Task: estimate the DFT (r2SCAN) result for Ca2GdBiO6 (space group R3).
Answer: 6p-projected electron count per Bi site in the occupied bands 1.1, occupied Bi 6p band centre relative to the VBM -3.51 eV, 2p-projected electron count per O site in the occupied bands 5.1 and occupied O 2p band centre relative to the VBM -1.40 eV

Q: What does DFT (r2SCAN) give for RbLiF3 (space group P21/c, #14)?
A: The average Rb Bader charge is 0.91 e, the average Li Bader charge is 0.91 e and the average F Bader charge is -0.61 e.

Q: What does DFT (r2SCAN) give for zinc monosulfide (ZnS) (space group P3m1, #156)?
A: The axial strain εa (%) at a volume strain of 1% is 0.34 and the percent expansion of the c axis for 1% volume expansion is 0.32.

Q: What does r²SCAN+rVV10 give for In4Se5S (space group C2/m) (remark: has imaginary modes)?
A: The largest imaginary phonon frequency is -46 cm⁻¹.

Task: estimate the r²SCAN shifted to the HSE06 gap result for ThAg2P2 (space group P-3m1, #164).
Answer: calculated onset energy in excess of the band gap Eg 0.40 eV, E_onset (direct absorption, α = 10/μm) 1.93 eV, α at 589 nm (direct transitions only) 24 per μm and ideal solar cell efficiency for a 0.5 μm thick absorber with direct absorption only 19.4 %

Q: What does DFT (r2SCAN) give for Sc2ZrCu9 (space group R-3m, #166)?
A: The 3d-projected electron count per Sc site in the occupied bands is 1.9, the occupied Sc 3d band centre relative to EF is -2.14 eV, the 4d-projected electron count per Zr site in the occupied bands is 3.2, the occupied Zr 4d band centre relative to EF is -2.15 eV, the 3d-projected electron count per Cu site in the occupied bands is 9.7 and the occupied Cu 3d band centre relative to EF is -3.32 eV.

Q: What does DFT (r2SCAN) give for BaAgGa2Si (space group Imm2)?
A: The formation energy per atom is -0.36 eV atom⁻¹.

Task: estimate the r²SCAN and r²SCAN+rVV10 result for Cd(H2PO4)2·2H2O (space group P21/c, #14).
Answer: highest infrared-active longitudinal optical mode frequency 3393 cm⁻¹

Q: What does r²SCAN+rVV10 and r²SCAN give for Na3Sr3GaP4 (space group P63mc, #186)?
A: The Fröhlich polaron constant α of conduction electrons is 0.873, the polaronic binding energy of a conduction electron is 28 meV, the electron-polaron mass m_pol is 0.33 mₑ, the hole polaron coupling constant (Froehlich alpha) is 1.29, the polaron binding energy Ep (holes) is 42 meV and the polaron-renormalised hole mass is 0.68 mₑ.

Q: What does hybrid DFT (HSE06) give for CsKPdSi2 (space group P3m1, #156) (at the lattice parameters of CsRbPdSi2)?
A: The calculated electronic band gap is 0.98 eV.

Task: estimate the HSE06+SOC result for p-type carriers in La3InO6 (space group Cmc21, #36).
Answer: thermoelectric power (TEP) at room temperature with doping of 1e+18 per cubic centimetre 668 uV/K, thermoelectric power (TEP) at room temperature with doping of 1e+19 per cubic centimetre 470 uV/K, thermoelectric power (TEP) at room temperature with doping of 1e+20 per cubic centimetre 277 uV/K and thermoelectric power (TEP) at room temperature with doping of 1e+21 per cubic centimetre 113 uV/K

Task: estimate the DFT (r2SCAN) result for Sr11Os4O24 (space group I41/a, #88).
Answer: average Sr Bader charge 1.63 e, average Os Bader charge 2.64 e and average O Bader charge -1.19 e

Task: estimate the r²SCAN+SOC result for Sc2TaFe (space group P4mm, #99).
Answer: magnetic anisotropy energy density 4.23 MJ/m³, magnetocrystalline anisotropy (MCA) 2.0 meV per magnetic atom, anisotropy field 47 T, hardness parameter κ 10.27, theoretical limit of the magnetic energy product (BH)_max 10 kJ/m³ and spin magnetization 0.22 T

Task: estimate the r²SCAN with HSE06 band edges result for magnesium in an interstitial position in zinc-blende gallium monoarsenide (Δμ at the growth limit of lowest defect ΔHf).
Answer: formation energy E_f of the defect with charge +2 for a Fermi level at the top of the valence band 0.65 eV, formation energy E_f of the defect with charge +1 for a Fermi level at the top of the valence band 1.98 eV and formation energy E_f of the defect with charge 0 for a Fermi level at the top of the valence band 3.33 eV

Q: What does DFT (r2SCAN) give for Mg4Rh2NiAu (space group R-3m)?
A: The ρ_calc is 7.782 g/cm^3, the mean NN distance is 2.629 Å, the lattice parameter a is 4.383 Å, the lattice constant c is 21.50 Å and the average Ni-site bond length (8 nearest neighbors) is 2.649 Å.

Q: What does hybrid DFT (HSE06) give for Ge5SbTe7 (space group Cm)?
A: The calculated electronic band gap Eg with SOC included is 0.00 eV.

Task: estimate the DFT (r2SCAN) result for pentamolybdenum trisilicide (Mo5Si3) (space group P63/mcm, #193).
Answer: wavelength of the dip in R(λ) 490 nm and dip reflectance 49 %

Task: estimate the MACE-MPA-0 (machine-learned potential) result for ZrFe4Au (space group F-43m, #216).
Answer: wavenumber of the lowest-lying optical phonon at the Brillouin zone centre (negative if imaginary) 98.18 cm⁻¹

Task: estimate the hybrid DFT (HSE06) result for FrRa2Zn2F9 (space group R3m).
Answer: calculated Eg^dir 6.97 eV, calculated electronic band gap Eg with SOC included 6.42 eV and calculated Eg^dir (with SOC) 6.42 eV

Q: What does r²SCAN+rVV10 give for a ferroelectric orthorhombic ZrO2(210)/Si2N2O(100) junction, lattice match 3?
A: The shortest film–substrate distance is 1.68 Å.

Q: What does DFT (r2SCAN) give for Zr2RuGa3 (space group P63/mmc, #194)?
A: The calculated electronic band gap is 0.00 eV.

Q: What does DFT (r2SCAN) give for Sr2(O2)F2 (space group C2/m)?
A: The hole effective mass along the a axis is 1.6 mₑ and the hole effective mass along the b axis is 2.7 mₑ.

Task: estimate the r²SCAN+U result for K2FeGeO4 (space group C2221, #20).
Answer: calculated Eg^dir 1.85 eV

Q: What does DFT (r2SCAN) give for Y5Sc4Al4 (space group C2/m, #12)?
A: The normalized volume derivative of the magnetic moment, (V/M)(dM/dV) is 1.35 and the bulk modulus B is 58.3 GPa.

Task: estimate the DFT (r2SCAN) result for Mg3SbN (space group Pm-3m).
Answer: avg. Bader vol. (Mg) 5.7 Å^3, avg. Bader vol. (Sb) 44.4 Å^3 and avg. Bader vol. (N) 20.4 Å^3

Task: estimate the r²SCAN+rVV10 with HSE06 band edges result for a selenium-for-phosphorus substitution in Ba3Sn2P4 (space group P21/c, #14) (4e (0.07, 0.68, 0.2)) (remark: further charges may be stable).
Answer: (+1/−1) CTL above the VBM 1.28 eV and (+1/−1) CTL below the CBM 0.07 eV

Task: estimate the r²SCAN+rVV10 result for a NaBr(100)/MgSiAs2(110) junction, lattice match 3.
Answer: work of interfacial separation 0.317 J/m2, shortest film–substrate distance 2.71 Å and interface dipole -0.929 eV

Q: What does DFT (r2SCAN) give for a neutral vacant oxygen site in monoclinic hafnium(IV) oxide (4e site (0.05, 0.74, 0.52), under O-rich conditions)?
A: The ΔEf without atomic relaxation is 6.82 eV and the net magnetic moment change Δμ is 0.0 μB.

Q: What does DFT (r2SCAN) give for a (011)-oriented surface of α-calcium tetrahydroborate (space group Fddd, #70) (terminated by B over 3 H)?
A: The surface energy is 0.20 J/m2.

Task: estimate the r²SCAN+SOC result for VCrGe (space group Pnma, #62).
Answer: orbital moment μL of V for spins parallel to the a axis -0.018 μB and V orbital moment for magnetization along the b axis -0.019 μB

Q: What does DFT (r2SCAN) give for NaCe3GeS7 (space group P63) (at 300 K)?
A: The 50% thermal conductivity accumulation frequency is 37 cm⁻¹ and the 90% thermal conductivity accumulation frequency is 89 cm⁻¹.

Q: What does r²SCAN+U give for BaMoO3 (space group C2221)?
A: The per-axis rms displacement of Ba atoms from equilibrium at 0 K is 0.043 Å, the per-axis rms displacement of Mo atoms from equilibrium at 0 K is 0.033 Å and the per-axis rms displacement of O atoms from equilibrium at 0 K is 0.060 Å.